Computed values

Task: estimate the r2SCAN result for ZrNb$_3$Co$_8$ in P3m1.
Answer: resistivity × MFP, worst axis 21.4 ×10⁻¹⁶ Ω m² and spin polarization of the current 13 %

Q: What does r2SCAN give for MoP$_2$ in Cmc2$_1$?
A: The per-axis rms displacement of Mo atoms from equilibrium at 298 K is 0.047 Å and the per-axis rms displacement of P atoms from equilibrium at 298 K is 0.060 Å.

Task: estimate the r²SCAN+U result for CoGa$_2$O$_4$ in P4$_1$22.
Answer: n-type DOS effective mass 0.29 m0, N$_C$ (300 K) 3.9e+18 cm⁻³, energy of the next same-spin conduction band above the lowest conduction band 1.10 eV, effective mass (holes) 16 m0, hole density-of-states effective mass 9.3 m0 and effective density of states in the valence band at room temperature 7.2e+20 cm⁻³

Q: What does r²SCAN with HSE06 band edges give for $\mathrm{V_{Ag}}$ in AgZn$_3$GaS$_5$ in P1 (site 1a at 0.5 0.13 0.4, in the growth that favours it most) (remark: further charges may be stable)?
A: The charge-state +1 formation energy (E$_F$ at the VB maximum) is 1.98 eV, the charge-state 0 formation energy (E$_F$ at the VB maximum) is 1.23 eV and the charge-state -1 formation energy (E$_F$ at the VB maximum) is 1.55 eV.